DFT results

Task: estimate the r2SCAN result for the gallium osmium oxide GaOsO4 [P-421m, no. 113].
Answer: cell volume V (12 atoms) 125.2 Å³

Q: What does PBEsol give for Ca2FNiO3 [P4/nmm, no. 129]?
A: The unit cell volume (14 atoms) is 163.5 Å³.